Computed values

We ran VASP (PBEsol with hybrid band edges) on cubic GaN with 17% cubic AlN, doped with 10^16.5 cm⁻³ Mg, grown at 950 °C with anion share 1 and 10^0 bar of hydrogen, annealed at 800 °C (remark: hydrogen from H2 or its compound with the anion, whichever gives it the lower chemical potential) and found that its acceptor ionization energy is 0.181 eV.